Computed values

YRuO3 in Pnma, (001) surface, ending in 2 O over O, from the bulk band edges by DFT-r2SCAN -> VBM depth below vacuum 4.4 eV
AsGa₃P₂(010) in Cc, monoclinic, t_film = 17.5 Å by HISS -> VBM depth below vacuum 5.9 eV